Q: What does r2SCAN+rVV10 give for monoclinic barium calcium lanthanum sulfide (Ba₂CaLaS₄) (space group No. 10)?
A: The elastic modulus c46 is 16.7 GPa.

Q: What does DFT-r2SCAN give for the 193Ir Mössbauer resonance in monoclinic Ir₃Te₄S₂ (space group No. 12)?
A: The mean IS (vs. metallic Ir) is -0.66 mm/s.

Task: estimate the SevenNet-0 (machine-learned potential) result for rhombohedral cobalt platinum nickel silicide (CoPt₂NiSi₂) (space group No. 160) (biaxially strained by +0.75% in the (0001) plane) (remark: doubtful: it relaxed to a cell whose proportions differ from the given one's by over 8%; without LO-TO splitting).
Answer: highest-frequency Γ mode without LO–TO splitting 340 cm-1

Task: estimate the DFT-HSE06 result for orthorhombic calcium oxide (CaO₃) (space group No. 41).
Answer: calculated minimum direct band gap 4.68 eV and calculated energy gap including spin-orbit interaction 4.68 eV